{"compound": "InPd2Zr2Sb", "space_group": "I-42d", "system": "mobile holes (h⁺)", "method": "HSE06 with spin–orbit coupling", "peak relaxation-time-normalized power factor at 300 K with S at least 100 μV K⁻¹ in absolute value [×10¹⁰ W/(m K² s)]": 13}
{"compound": "AlCu2Zr3", "space_group": "P4/mmm", "method": "r²SCAN", "Zr 4d contribution to N(EF) in states per eV per Zr atom": 0.96, "Cu 3d contribution to N(EF) in states per eV per Cu atom": 0.12, "Al 3p contribution to N(EF) in states per eV per Al atom": 0.11}
{"compound": "C6H6N2O5", "space_group": "P-1", "method": "HSE", "calculated band-gap energy [eV]": 3.85}
{"compound": "WSrN3", "space_group": "P21/c", "method": "DD-RSH-CAM with spin-orbit coupling", "calculated minimum direct energy gap less the fundamental gap with the dielectric-dependent range-separated hybrid DD-RSH-CAM [eV]": 0.21}
{"compound": "PaNaBr4", "space_group": "C2/m", "method": "r2SCAN+rVV10", "effective hole mass in the layer plane [m_0]": 3.0, "hole DOS effective mass [m_0]": 8.9, "Nv at 300 K [cm^-3]": 6.7e+20, "energy offset ΔE to the next same-spin valence band [eV]": 0.00}
{"compound": "Cr2Mn4MgO12", "space_group": "C2", "method": "r2SCAN+U+rVV10", "cell volume per atom [Å^3/atom]": 10.7}
{"compound": "Zn2AgLiF8", "space_group": "Cmmm", "method": "r²SCAN", "hole effective mass along [010] [m_0]": 0.71, "hole mass along the a-axis [m_0]": 20}
{"compound": "PtNi2Co", "space_group": "I-4m2", "method": "r²SCAN", "spontaneous magnetization [T]": 0.94, "spin polarisation P(EF) [%]": -71}